At the r2SCAN level, a-Se0.6Sb0.4 (remark: a learned potential made the glass) shows a total dielectric constant (electronic + ionic) of 27.3. According to r2SCAN, a-SiCaBOxNy (Si:Ca:B = 64:26:10, O:N = 61:39) (remark: a learned potential made the glass) has a total dielectric constant (electronic + ionic) of 8.286. At the r2SCAN level, amorphous Ta65La17Hf10Bi8 oxide (remark: a learned potential made the glass) shows a total dielectric constant (electronic + ionic) of 20.406. According to r2SCAN, a-SiBaZrOxNy (Si:Ba:Zr = 60:29:11, O:N = 81:19) (remark: a learned potential made the glass) has a total dielectric constant (electronic + ionic) of 10.431. According to r2SCAN, a-Ge35S35Te30 (remark: a learned potential made the glass) has a total dielectric constant (electronic + ionic) of 16.892. At the r2SCAN level, amorphous Ti79Ba21 oxide (remark: a learned potential made the glass) shows a total dielectric constant (electronic + ionic) of 23.585. At the r2SCAN level, a-Ti0.52Nb0.48O2.24 (remark: a learned potential made the glass) shows a total dielectric constant (electronic + ionic) of 27.437. At the r2SCAN level, amorphous As44Te37S19 (remark: a learned potential made the glass) shows a total dielectric constant (electronic + ionic) of 17.634. According to r2SCAN, a-HfSiAlOxNy (Hf:Si:Al = 56:38:6, O:N = 57:43) (remark: a learned potential made the glass) has a total dielectric constant (electronic + ionic) of 15.140. According to r2SCAN, a-Al0.61Li0.2Sr0.19O1.205 (remark: a learned potential made the glass) has a total dielectric constant (electronic + ionic) of 8.877. At the r2SCAN level, a-Si0.51Ca0.49O1.51 (remark: a learned potential made the glass) shows a total dielectric constant (electronic + ionic) of 8.439. According to r2SCAN+rVV10, a-Ge15Se50Te35 (remark: a learned potential made the glass) has a static dielectric constant (electronic + ionic) of 15.2. According to r2SCAN, a-Sn0.56Al0.31Mg0.13O1.715 (remark: a learned potential made the glass) has a total dielectric constant (electronic + ionic) of 12.409. At the r2SCAN level, a-Ge22Se78 (remark: a learned potential made the glass) shows a total dielectric constant (electronic + ionic) of 7.597. According to r2SCAN, a-SiLaCaOxNy (Si:La:Ca = 60:21:19, O:N = 66:34) (remark: a learned potential made the glass) has a total dielectric constant (electronic + ionic) of 12.122. According to r2SCAN, a-Si0.47Al0.35Zr0.18O1.825 (remark: a learned potential made the glass) has a total dielectric constant (electronic + ionic) of 7.228.